{"formula": "Ca₆Mg₂₃", "sg": "Fm3̄m, #225", "xc": "r2SCAN", "plasma frequency [eV]": 2.95, "rms Fermi velocity [×10⁵ m/s]": 4.00, "resistivity times mean free path [×10⁻¹⁶ Ω m²]": 24.6}
{"formula": "Mg₂RhGe₂", "sg": "P4/mbm, #127", "xc": "r2SCAN", "plasma frequency [eV]": 3.68, "rms Fermi velocity [×10⁵ m/s]": 6.85, "resistivity times mean free path [×10⁻¹⁶ Ω m²]": 25.8, "lowest plasma frequency [eV]": 3.00, "highest plasma frequency [eV]": 4.75, "resistivity times mean free path along best axis [×10⁻¹⁶ Ω m²]": 16.1}
{"formula": "La₄Ni₄Bi₃Sb₅", "sg": "P4̄m2, #115", "xc": "r2SCAN+rVV10", "plasma frequency [eV]": 3.66, "rms Fermi velocity [×10⁵ m/s]": 4.57, "resistivity times mean free path [×10⁻¹⁶ Ω m²]": 18.9, "lowest plasma frequency [eV]": 1.84, "highest plasma frequency [eV]": 4.29, "resistivity times mean free path along best axis [×10⁻¹⁶ Ω m²]": 14.2}
{"formula": "KSrF₄", "sg": "I4₁/amd, #141", "xc": "r2SCAN", "plasma frequency [eV]": 1.56, "rms Fermi velocity [×10⁵ m/s]": 2.77, "resistivity times mean free path [×10⁻¹⁶ Ω m²]": 60.6, "lowest plasma frequency [eV]": 0.16, "highest plasma frequency [eV]": 2.69, "resistivity times mean free path along best axis [×10⁻¹⁶ Ω m²]": 20.5}
{"formula": "Fe₂HfSn", "sg": "Fm3̄m, #225", "xc": "r2SCAN", "plasma frequency [eV]": 2.57, "rms Fermi velocity [×10⁵ m/s]": 2.68, "resistivity times mean free path [×10⁻¹⁶ Ω m²]": 22.0}
{"formula": "Mg2IrCu", "sg": "P4/mmm", "xc": "r2SCAN", "plasma frequency [eV]": 5.45, "rms Fermi velocity [×10⁵ m/s]": 7.65, "resistivity times mean free path [×10⁻¹⁶ Ω m²]": 13.4, "lowest plasma frequency [eV]": 5.37, "highest plasma frequency [eV]": 5.61, "resistivity times mean free path along best axis [×10⁻¹⁶ Ω m²]": 12.6}
{"formula": "Hf₄AgIn", "sg": "Cmmm, #65", "xc": "r2SCAN", "plasma frequency [eV]": 3.31, "rms Fermi velocity [×10⁵ m/s]": 3.68, "resistivity times mean free path [×10⁻¹⁶ Ω m²]": 17.9, "lowest plasma frequency [eV]": 2.78, "highest plasma frequency [eV]": 3.59, "resistivity times mean free path along best axis [×10⁻¹⁶ Ω m²]": 15.6}
{"formula": "YCu₂Ge₂", "sg": "I4/mmm, #139", "xc": "r2SCAN", "plasma frequency [eV]": 4.73, "rms Fermi velocity [×10⁵ m/s]": 8.01, "resistivity times mean free path [×10⁻¹⁶ Ω m²]": 18.4, "lowest plasma frequency [eV]": 4.39, "highest plasma frequency [eV]": 4.89, "resistivity times mean free path along best axis [×10⁻¹⁶ Ω m²]": 18.0}
{"formula": "Ca₂MoNi₃P₄", "sg": "P4̄m2, #115", "xc": "r2SCAN", "plasma frequency [eV]": 2.87, "rms Fermi velocity [×10⁵ m/s]": 4.10, "resistivity times mean free path [×10⁻¹⁶ Ω m²]": 26.9, "lowest plasma frequency [eV]": 1.55, "highest plasma frequency [eV]": 3.34, "resistivity times mean free path along best axis [×10⁻¹⁶ Ω m²]": 20.7}
{"formula": "Hf₄FeNi", "sg": "I422, #97", "xc": "r2SCAN", "plasma frequency [eV]": 2.30, "rms Fermi velocity [×10⁵ m/s]": 1.96, "resistivity times mean free path [×10⁻¹⁶ Ω m²]": 20.1, "lowest plasma frequency [eV]": 2.28, "highest plasma frequency [eV]": 2.32, "resistivity times mean free path along best axis [×10⁻¹⁶ Ω m²]": 20.0}
{"formula": "Rb₂Ce₃S₆", "sg": "C2/m, #12", "xc": "r2SCAN+rVV10", "plasma frequency [eV]": 0.26, "rms Fermi velocity [×10⁵ m/s]": 0.21, "resistivity times mean free path [×10⁻¹⁶ Ω m²]": 174, "lowest plasma frequency [eV]": 0.03, "highest plasma frequency [eV]": 0.31, "resistivity times mean free path along best axis [×10⁻¹⁶ Ω m²]": 116}
{"formula": "Y₈NSe₄S₃", "sg": "R3̄m, #166", "xc": "r2SCAN", "plasma frequency [eV]": 2.82, "rms Fermi velocity [×10⁵ m/s]": 4.17, "resistivity times mean free path [×10⁻¹⁶ Ω m²]": 29.4, "lowest plasma frequency [eV]": 2.28, "highest plasma frequency [eV]": 3.05, "resistivity times mean free path along best axis [×10⁻¹⁶ Ω m²]": 26.0}
{"formula": "Zr4Ru5Al", "sg": "P4/mmm", "xc": "r2SCAN", "plasma frequency [eV]": 4.28, "rms Fermi velocity [×10⁵ m/s]": 6.74, "resistivity times mean free path [×10⁻¹⁶ Ω m²]": 19.7, "lowest plasma frequency [eV]": 3.21, "highest plasma frequency [eV]": 4.72, "resistivity times mean free path along best axis [×10⁻¹⁶ Ω m²]": 16.3}
{"formula": "Mg₂ZrRh₄Sn", "sg": "P4/mmm, #123", "xc": "r2SCAN", "plasma frequency [eV]": 3.34, "rms Fermi velocity [×10⁵ m/s]": 5.16, "resistivity times mean free path [×10⁻¹⁶ Ω m²]": 26.4, "lowest plasma frequency [eV]": 3.23, "highest plasma frequency [eV]": 3.39, "resistivity times mean free path along best axis [×10⁻¹⁶ Ω m²]": 25.5}
{"formula": "WFeRu2", "sg": "P4/mmm", "xc": "r2SCAN", "plasma frequency [eV]": 4.81, "rms Fermi velocity [×10⁵ m/s]": 4.26, "resistivity times mean free path [×10⁻¹⁶ Ω m²]": 10.2, "lowest plasma frequency [eV]": 4.41, "highest plasma frequency [eV]": 5.00, "resistivity times mean free path along best axis [×10⁻¹⁶ Ω m²]": 9.68}
{"formula": "Mg2Hf3Zr2", "sg": "Cmmm", "xc": "r2SCAN", "plasma frequency [eV]": 3.51, "rms Fermi velocity [×10⁵ m/s]": 3.73, "resistivity times mean free path [×10⁻¹⁶ Ω m²]": 17.0, "lowest plasma frequency [eV]": 2.64, "highest plasma frequency [eV]": 3.88, "resistivity times mean free path along best axis [×10⁻¹⁶ Ω m²]": 12.8}